Calculated properties

We ran r2SCAN-L on Pd2B in C2/m and found that its density of states within about 0.2 eV of the Fermi level is 0.358 states/eV per atom.

When Rh12Ce4Si in Im-3m is calculated with r²SCAN, the volume is 16.5 Å³ per atom.

We ran HSE on ThGeI6 in P-31m and found that its calculated band gap is 2.86 eV.

When amorphous Se0.48As0.39Te0.13 is calculated with r2SCAN+rVV10 (remark: a learned potential made the glass), the harmonic heat capacity (100 K) is 0.215 J/(g K), the harmonic heat capacity (150 K) is 0.252 J/(g K), the harmonic heat capacity (200 K) is 0.270 J/(g K), the harmonic heat capacity (250 K) is 0.279 J/(g K), the harmonic heat capacity (300 K) is 0.285 J/(g K) and the harmonic heat capacity (400 K) is 0.290 J/(g K).

We ran r²SCAN on Pt3Zn on Ga2AsP(110) and found that its interface energy is 0.09 J/m².

We ran r2SCAN+rVV10 on ScNbO3 in Pca21 and found that its density is 5.43 g/cm³, its energy above competing phases is 6 meV/atom and its cohesive energy is 7.20 eV/atom.

When Mg on Al's site in beta-Al2TiO5 in Cmcm is calculated with HSE, the transition level above valence band (0/-1) is 0.76 eV and the transition level below conduction band (0/-1) is 3.99 eV.

We ran r2SCAN with HSE06 band edges on O vacancy in Li4CaB10O16(OH)4 in Pnc2 (site 4c at 0.39 0.09 0.06) (remark: further charges may be stable) and found that its zero phonon line (electron capture at charge +2) is 3.57 eV and its classical barrier to nonradiative capture (electron capture at charge +2) is 0.03 eV.

We ran r2SCAN with HSE06 band edges on the interface between Cu and H-terminated diamond (001) (remark: this method failed its lab check) and found that its electron barrier is 4.73 eV and its hole barrier is 0.57 eV.

We ran r²SCAN on GaTi4C2P in P-6m2 and found that its reflectance (450 nm) is 47 %, its reflectance (550 nm) is 48 %, its reflectance (633 nm) is 47 % and its reflectance (650 nm) is 47 %.

When p-type carriers in ordered Hg0.5Cd0.5O in C2/m is calculated with HSE06 + SOC, the highest power factor over relaxation time (300 K) is 46 ×10¹⁰ W/(m K² s), the highest power factor over relaxation time (600 K) is 94 ×10¹⁰ W/(m K² s) and the highest power factor over relaxation time (900 K) is 120 ×10¹⁰ W/(m K² s).

When Sn6Ta6Sc in P6/mmm is calculated with r²SCAN, the field gradient Vzz (Sc) is -1.76 ×10²¹ V/m², the field gradient's asymmetry (Sc) is 0.00, the quadrupole coupling size (Sc) is 9.34 MHz, the highest NQR line (Sc) is 2.00 MHz, the field gradient Vzz (Ta) is -33.7 ×10²¹ V/m² and the field gradient's asymmetry (Ta) is 0.86.

We ran HSE on ordered Cd0.4Hg0.6Se0.4Te0.2S0.4 in Pm (at 1.5 gigapascals) and found that its calculated band gap is 0.30 eV.

When Np2CdRb2Se6 in C2/m is calculated with r2SCAN+rVV10, the distance to the next valence band of its spin is 0.01 eV.

When IrSr8Ba2 in C2/m is calculated with r²SCAN, the log moment slope with log volume is 0.06 and the hydrostatic bulk modulus is 10.4 GPa.

When Fe4O5(130) in Cmcm (outermost layer a half layer of FeO, subsurface FeO, O, Fe, O, FeO and FeO) is calculated with r2SCAN+U, the moment within spheres of topmost atoms (Fe) is 3.27 μB.

We ran r²SCAN on SnPtSc in P-62m and found that its interband ε2 (0.5 eV) is 0.83, its interband ε2 (0.75 eV) is 5.9, its interband ε2 (1 eV) is 20, its interband ε2 (1.25 eV) is 25, its interband ε2 (1.5 eV) is 27 and its interband ε2 (2 eV) is 20.

When negative charge carriers (e⁻) in palladium dinitrate in P21/c is calculated with r2SCAN + SOC (remark: The electrons are so heavy that they may hop rather than move in bands, which the calculation assumes), the Seebeck coefficient at 600 K (doping 1e+18 per cm³) is -836 μV/K, the Seebeck coefficient at 600 K (doping 1e+19 per cm³) is -637 μV/K, the Seebeck coefficient at 600 K (doping 1e+20 per cm³) is -438 μV/K and the Seebeck coefficient at 600 K (doping 1e+21 per cm³) is -238 μV/K.

When C8H6BrNS in P212121 is calculated with r2SCAN+rVV10 shifted to the HSE06 gap, the refractive index at long wavelengths is 1.97, the electronic permittivity is 3.86, the refractive index at 589 nm is 2.13, the birefringence at long wavelengths is 0.304, the birefringence at 589 nm is 0.499 and the Abbe number is 5.6.

We ran r²SCAN on Cu2Li2TeO6(10-1) in C2/m (outermost layer O, subsurface 2 O) and found that its moment within spheres of topmost atoms (Cu) is 0.61 μB.

When TlY2CsSe4 in P-6m2 is calculated with WC, the volume is 29.4 Å³ per atom.

We ran r2SCAN + SOC on TiSn3O8 in Immm and found that its valence spin splitting is 0.00 meV, its valence spin splitting coefficient α is 0.00 eV Å, its conduction spin splitting is 0.00 meV and its conduction spin splitting coefficient α is 0.00 eV Å.

When Ba4RhPd in P21/c is calculated with r²SCAN, the states at the Fermi level per eV per atom of its element (Ba 5d) is 0.71, the states at the Fermi level per eV per atom of its element (Rh 4d) is 0.13 and the states at the Fermi level per eV per atom of its element (Pd 4d) is 0.039.

We ran r2SCAN+rVV10 on ordered W0.5Mo0.5SeS in P-6m2 and found that its energy above hull is 44 meV/atom, its cohesive energy is 5.12 eV/atom, its density is 7.19 g/cm³ and its formation energy with spin-orbit coupling is -0.778 eV/atom.